compound & space group & functional & remark & result \\
\hline
C16H14IN5 & P21 & r2SCAN+rVV10 & - & distance to the convex hull 271 meV atom⁻¹; crystal binding energy relative to isolated atoms 4.99 eV/atom; crystal density 1.76 g/cm^3; ΔHf (incl. SOC) 0.050 eV/atom \\
LuSnSbO6 & P312 & r²SCAN & - & distance to the convex hull 31 meV atom⁻¹; crystal binding energy relative to isolated atoms 5.35 eV/atom; crystal density 7.42 g/cm^3; ΔHf (incl. SOC) -2.317 eV/atom \\
BaSr3Co4O12 & P1 & r2SCAN+U & - & distance to the convex hull 8 meV atom⁻¹; crystal density 5.49 g/cm^3 \\
Li2SnN2 & P-3m1 & r²SCAN & - & distance to the convex hull 0.0 meV atom⁻¹; crystal binding energy relative to isolated atoms 3.57 eV/atom; crystal density 5.34 g/cm^3; ΔHf (incl. SOC) -0.371 eV/atom \\
Cs3H2I3 & P-1 & r2SCAN+rVV10 & - & distance to the convex hull 49 meV atom⁻¹; crystal binding energy relative to isolated atoms 2.72 eV/atom; crystal density 4.10 g/cm^3; ΔHf (incl. SOC) -1.294 eV/atom \\
In2TeSe4 & I4/m & r2SCAN+rVV10 & - & distance to the convex hull 0.0 meV atom⁻¹; crystal binding energy relative to isolated atoms 3.15 eV/atom; crystal density 5.61 g/cm^3; ΔHf (incl. SOC) -0.488 eV/atom \\
CrTaO4 (chromium tantalate) & Pbcn & r2SCAN+U & - & distance to the convex hull 83 meV atom⁻¹; crystal density 7.62 g/cm^3; ΔHf (incl. SOC) -2.789 eV/atom \\
double perovskite Sr2EuRuO6 & - & r²SCAN & - & distance to the convex hull 0.0 meV atom⁻¹; crystal binding energy relative to isolated atoms 5.44 eV/atom; crystal density 6.22 g/cm^3 \\
LiYRuH6 & F-43m & r²SCAN & - & distance to the convex hull 0.0 meV atom⁻¹; crystal binding energy relative to isolated atoms 3.51 eV/atom; crystal density 4.21 g/cm^3 \\
Ga8BiAs7 & F-43m & r²SCAN & - & distance to the convex hull 37 meV atom⁻¹; crystal binding energy relative to isolated atoms 3.18 eV/atom; crystal density 5.63 g/cm^3; ΔHf (incl. SOC) -0.359 eV/atom; DOS at the Fermi level (SOC included) 0.004 per eV per atom \\
Mg3InGaO6 & R3m & r²SCAN & - & distance to the convex hull 52 meV atom⁻¹; crystal binding energy relative to isolated atoms 4.97 eV/atom; crystal density 4.55 g/cm^3 \\
Ta3TeI3Br4 & P3m1 & r2SCAN+rVV10 & - & distance to the convex hull 14 meV atom⁻¹; crystal binding energy relative to isolated atoms 4.21 eV/atom; crystal density 7.05 g/cm^3; ΔHf (incl. SOC) -0.767 eV/atom \\
Cs3NpCl6 & C2/m & r2SCAN+U & - & distance to the convex hull 27 meV atom⁻¹; crystal density 3.48 g/cm^3 \\
Na4Dy3ScTe8 & R-3m & r2SCAN+rVV10 & 4f levels left out & distance to the convex hull 5 meV atom⁻¹; crystal density 5.63 g/cm^3; ΔHf (incl. SOC) -1.510 eV/atom \\
Cd2FeI6 & C2/m & r2SCAN+U+rVV10 & - & distance to the convex hull 4 meV atom⁻¹; crystal density 5.52 g/cm^3; ΔHf (incl. SOC) -0.598 eV/atom \\
Cs2RhF6 & I4/mmm & r²SCAN & - & distance to the convex hull 0.0 meV atom⁻¹; crystal binding energy relative to isolated atoms 3.82 eV/atom; crystal density 4.38 g/cm^3 \\